First-principles data

Within r2SCAN, La2S3 [P21/m] is found to have an E$_g$ (r2SCAN, no SOC) of 1.56 eV. As measured, La2S3 (phase not stated) has a band gap of 2.77 eV.